Computed values

Within r2SCAN, Mo<sub>3</sub>Cr<sub>3</sub>C (space group Fd-3m, No. 227) is found to have an electronic DOS at the Fermi energy of 0.81 per eV per atom.
Within r²SCAN+U, TlIn<sub>2</sub>NpI<sub>6</sub> (space group R3, No. 146) is found to have a formation energy relative to the convex hull of 31 meV per atom and a crystal density of 4.95 g/cm^3.